Simulation summary

With r2SCAN+U, we obtain for Rb2Fe4O7 [P-31m] a magnetic moment of 0.00 μB/atom.